With optB86b-vdW, we obtain for Bi2 O4 Pb1 (#4) an exfoliation energy of 20.5 meV/Å².

With r2SCAN+rVV10, we obtain for As1 Br4 Na1 (#15) an exfoliation energy of 12.6 meV/Å², an exfoliation energy of 48 meV/atom, a layer ionisation energy of 7.09 eV and a layer electron affinity of 3.90 eV.